Within r²SCAN, a single aluminum impurity atom in titanium sulfide TiS (P-6m2, #187) (remark: it replaces Ti; with a chemical potential of -1.56 eV for the replaced atom) is found to have an E_sol relative to the pure solute element of 1.34 eV.

Within r²SCAN, a dilute Cu solute in Ru4Al3B2 (P4/mmm) (remark: it replaces Al; with a chemical potential of -1.45 eV for the replaced atom) is found to have an E_sol relative to the pure solute element of 0.31 eV.

Within r²SCAN, a single copper impurity atom in manganese boride MnB₄ (Pnnm, #58) (remark: it replaces B; with a chemical potential of -0.09 eV for the replaced atom) is found to have an E_sol relative to the pure solute element of 2.45 eV.

Within r²SCAN, a single aluminum impurity atom in Ta₄C₃N (Pm-3m, #221) (remark: it replaces Ta; with a chemical potential of -1.38 eV for the replaced atom) is found to have an E_sol relative to the pure solute element of -0.57 eV.

Within r²SCAN, a dilute Al solute in lautite (CuAsS) (Pnma) (remark: it replaces As; with a chemical potential of -0.06 eV for the replaced atom) is found to have an E_sol relative to the pure solute element of -0.49 eV.

Within r2SCAN+rVV10, a single sulfur impurity atom in Ca-Au-Bi compound CaAuBi (F-43m, #216) (remark: it replaces Au; with a chemical potential of -0.51 eV for the replaced atom) is found to have an E_sol relative to the pure solute element of -0.77 eV.

A dilute Ti solute in Cu3Al (Pmmn) was studied in r²SCAN (remark: it replaces Al; with a chemical potential of -0.69 eV for the replaced atom), where its E_sol relative to the pure solute element equals -0.06 eV.

Within r²SCAN, dilute O on the N site in ScB₉N (R-3m, #166) (remark: with a chemical potential of -3.19 eV for the replaced atom) is found to have an E_sol relative to the pure solute element of -3.29 eV.

A single aluminum impurity atom in nickel tantalum sulfide Ni₂Ta₉S₆ (P-62m, #189) was studied in r²SCAN (remark: it replaces Ni; with a chemical potential of -0.58 eV for the replaced atom), where its E_sol relative to the pure solute element equals -0.02 eV.

Within r²SCAN, a single indium impurity atom in hexagonal ZrP (remark: it replaces P; with a chemical potential of -2.41 eV for the replaced atom) is found to have an E_sol relative to the pure solute element of 0.78 eV.

A dilute Mn solute in W (Im-3m) was studied in r²SCAN (remark: it replaces W), where its E_sol relative to the pure solute element equals 0.58 eV, its solution enthalpy at the solid solubility limit equals 0.58 eV, its solute misfit volume equals -2.2 Å³ per solute atom and its magnetic moment m of the solute equals 3.3 μB.